DFT results

formula; symmetry; functional; magnetic moment [μB/atom]
ordered TlI0.5Br0.5; Fm-3m; rev-vdW-DF2; 0.0